DFT results

AgMn3F8 (space group P-1) was studied in r2SCAN+U, where its bulk modulus equals 85 GPa.
Within r²SCAN, Na2YScSeS3 (space group Pm) is found to have a lowest optical phonon at the zone centre (negative if imaginary) of 93.37 cm⁻¹, a mean electronic relative permittivity of 5.294 and a long-wavelength refractive index (mean over directions) of 2.301.
A nanosheet of Cu2TiTe3 (space group P2_1/m) (1-layer-thick film) was studied in rVV10, where its density of states within about 0.2 eV of the Fermi level equals 0.275 states/eV per atom.
MgPdAuZn (space group F-43m) was studied in r²SCAN, where its lattice constant a equals 6.284 Å, its density equals 10.52 g/cm³, its mean distance to the nearest neighbour equals 2.721 Å and its shortest distance between two atoms equals 2.721 Å.